Simulation summary

[r²SCAN] trigonal Ag4 In2 Mg3 in P-3m1: ωp = 6.66 eV, RMS Fermi velocity = 12.8 ×10⁵ m/s, resistivity–mean free path product (ρλ) = 14.5 ×10⁻¹⁶ Ω m², minimum plasma frequency = 5.85 eV, maximum plasma frequency = 7.04 eV, best-axis ρλ = 13.2 ×10⁻¹⁶ Ω m²
[r2SCAN+rVV10 with HSE06 band edges] monoclinic I6 K2 Te1 in P21/c, H interstitial (H_i): no-phonon line energy for hole trapping by the defect in charge state 0 = 1.19 eV, dFC (hole capture, initial charge state 0) = 0.62 eV, luminescence band maximum for radiative capture of a hole by the defect with charge 0 = 0.58 eV, PL FWHM (300 K, hole capture, initial charge 0) = 0.43 eV
[r²SCAN] trigonal Ag1 Al1 Cl6 Mg1 in P-31c: electric field gradient (EFG) Vzz at aluminum nuclei = 0.016 ×10²¹ V/m², η of the EFG at Al = 0.00, absolute value of eQV_zz/h at the aluminum nucleus = 0.058 MHz, highest nuclear quadrupole resonance frequency of aluminum = 0.017 MHz, electric field gradient (EFG) Vzz at chlorine nuclei = -10.3 ×10²¹ V/m², η of the EFG at Cl = 0.90
[HSE06+D3] SnSb2F12 in Pa-3: heat of formation = -2.34 eV atom⁻¹